DFT results

AlTaC2 [P4/mmm] / r2SCAN / volume of the unit cell 41.95 Å³ / number of formula units Z 1
Al3RhRu2 [P-3m1] / PBE / volume of the unit cell (6 atoms) 81.02 Å³ / volume per atom 13.50 Å³
Zn5S2Se2Te [R3m] / r2SCAN / volume of the unit cell (hexagonal axes, 30 atoms) 559.8 Å³
Pt6Zr3ScY6 [P312] / r2SCAN / volume of the unit cell 355.0 Å³ / number of atoms in the cell 16
ZrHfSr3O7 [I4mm] / PBEsol / volume of the unit cell (24 atoms) 350.9 Å³ / volume per atom 14.62 Å³
InAlK2Te4 [I-42m] / PBEsol / volume of the unit cell 517.3 Å³ / number of atoms in the cell 16
Zn2InAlS5 [P31m] / optB86b-vdW / volume of the unit cell 551.1 Å³ / number of atoms in the cell 27
Ti3WO8 [C222] / PBEsol / volume of the unit cell 280.2 Å³ / number of formula units Z 2
AuAgK2Rb2P2 [Pm] / PBEsol / volume of the unit cell (16 atoms) 460.9 Å³ / volume per atom 28.80 Å³
Fe4BaO7 [P63/m] / MACE-MPA-0 (machine-learned potential) (remark: not the ground state) / volume of the unit cell (24 atoms) 338.4 Å³
InMo4Se8 [F-43m] / PBEsol / volume of the unit cell 1080 Å³ / number of formula units Z 4
AlIr5V6O24 [C2/m] / r2SCAN+U / volume of the unit cell (Z = 4) 1737 Å³
Ir4CuAl3 [Pmmm] / r2SCAN / volume of the unit cell 106.0 Å³ / number of formula units Z 1
ZrTi5Zn6 [Immm] / r2SCAN / volume of the unit cell 379.2 Å³ / number of formula units Z 2 / volume per atom 15.80 Å³
TiGeO4 [P-4m2] / rev-vdW-DF2 / volume of the unit cell 59.59 Å³ / number of formula units Z 1
NaSbF6 [Fm-3m] / PET-OMAD-S (machine-learned potential) / volume of the unit cell (Z = 4) 601.2 Å³